formula & case & functional & maximum lattice strain upon complete lithium intercalation [%] & mean potential for lithium intercalation [V] & Li insertion capacity [mAh/g] \\
\hline
tetragonal neodymium vanadate & element: Li & r2SCAN & 1.7 & 1.27 & 101 \\